formula; space group; functional; result
trigonal CsLiPaCl₆; P-31c; r²SCAN+rVV10; magnetisation 0.038 T
Rb2YTe3O12; R-3m; r²SCAN; "magnetisation 0.041 T; spin polarisation at Fermi level -95 %"
Ca5Y7Al16Cr2Si2O48; P1; r²SCAN+U; magnetisation 0.040 T
hexagonal EuNi₂Cu₃; P6/mmm; r²SCAN; "magnetisation 0.90 T; spin polarisation at Fermi level 65 %"